[r²SCAN] V6W5Mn (No. 71): net magnetic moment μ = 0.0 μB per atom
[r²SCAN+rVV10 shifted to the HSE06 gap] CsPrHgSe3 (No. 63): static refractive index n(0) = 2.44, high-frequency relative permittivity = 5.95, n at 589 nm = 2.68, zero-frequency electronic birefringence Δn(0) = 0.176, birefringence Δn at 589 nm = 0.241, direct absorption onset at α = 1 μm⁻¹ = 2.36 eV
[r²SCAN] Cu4AgZn2 (No. 71): hyperbolic spectral bandwidth Δ(ħω) = 0.00 eV, absorptive part ε_2 of the interband dielectric function averaged from 800 to 2500 nm = 33
[TPSS] YNbSe4 (No. 15): mean density of states in a window of roughly ±0.4 eV centred on E_F = 0.119 states/eV per atom
[r²SCAN+rVV10] Eu2CdAs2 (No. 36): ε″ (interband, 3 eV) = 12, ε″ (interband, 5 eV) = 8.5
[r²SCAN shifted to the HSE06 gap] Cs2ReF7 (C2/c): direct absorption onset at α = 1 μm⁻¹ = 6.98 eV, calculated E_onset − E_g = 3.37 eV, direct absorption onset at α = 10 μm⁻¹ = 7.32 eV, linear absorption coefficient (direct transitions, 589 nm) = 0.00 per μm, theoretical maximum power conversion efficiency of a 0.5 μm thick solar cell from direct absorption = 0.0 %
[r²SCAN and HSE06] manganese silicon nitride (No. 33) (remark: signs depend on the cell's orientation): piezoelectric strain coefficient d15 = -3.9 pC/N, piezoelectric strain coefficient d24 = -2.3 pC/N, piezoelectric strain coefficient d31 = -1.4 pC/N, piezoelectric strain coefficient d32 = -2.5 pC/N, piezoelectric strain coefficient d33 = 3.2 pC/N
[r²SCAN+rVV10] Na2PbNp3S8 (No. 160): average Na Bader charge = 0.86 e, average Pb Bader charge = 1.12 e, average Np Bader charge = 2.06 e, average S Bader charge = -1.13 e
[r²SCAN+rVV10] InAsSe (No. 62): mass density = 5.56 g/cm3, decomposition energy ΔE_d (compound minus competing phases) = 41 meV atom⁻¹, E_coh = 3.22 eV/atom
[r²SCAN] Li2La3CmSb2O12 (No. 1): V/N = 13 Å3/atom
[r²SCAN+rVV10] Na2AuInI6 (R3): normalized first moment of the occupied I 5p projected density of states about the VBM = -1.79 eV
[evGW0@PBEsol] beta-acetonitrile (C2H3N) (No. 36), at 6 gigapascals: calculated minimum vertical band gap = 9.754 eV
[GGA-PBEsol] La4AgPdSn8 (No. 8): formation energy per atom = -0.7 eV/atom
[PBEsol + spin-orbit coupling] Ta2V3Si (P63/mmc): unscreened plasma frequency = 3.4 eV, r.m.s. band velocity at the Fermi level = 0.27 ×10⁶ m/s, ω_log = 20 meV, λ-weighted rms phonon frequency √⟨ω²⟩ = 24 meV, EPC constant λ × second moment of the phonon energy ⟨ω²⟩ = 440 meV², phonon energy at 50% of the integrated e-ph coupling strength λ = 23 meV
[RS-DDH] CsBaTeF (No. 129): calculated energy band gap = 2.5 eV
[r²SCAN] BaSr2Pt7B2 (No. 166): ε″ (interband, 0.5 eV) = 39, ε″ (interband, 0.75 eV) = 37, ε″ (interband, 1 eV) = 53, ε″ (interband, 1.25 eV) = 38, ε″ (interband, 1.5 eV) = 27, ε″ (interband, 2 eV) = 14